Computed values

r2SCAN, quasi-harmonic to first order, at constant pressure, with the electrons' part, if any predicts that strontium metaniobate (SrNb2O6) [#14] has a heat capacity at constant pressure at 300 K by r2SCAN of 172.8 J/(mol K). Measurements on it find a heat capacity of 170.2 J/(mol K) (298.15 K).
r2SCAN, quasi-harmonic to first order, at constant pressure, with the electrons' part, if any gives ScSbO4 [Pnc2] a heat capacity at constant pressure at 300 K by r2SCAN of 109.8 J/(mol K).
r2SCAN, quasi-harmonic to first order, at constant pressure, with the electrons' part, if any gives LaRuOsSi2 [#119] a heat capacity at constant pressure at 300 K by r2SCAN of 113.5 J/(mol K).
r2SCAN, quasi-harmonic to first order, at constant pressure, with the electrons' part, if any predicts that PdGeO4 [P2/m] has a heat capacity at constant pressure at 300 K by r2SCAN of 106.2 J/(mol K).